Simulation summary

| crystal | space group | theory | cell volume (Z = 2) [Å³] |
|---|---|---|---|
| Bi2CuSbO6 | P2_1/c | r2SCAN | 273.2 |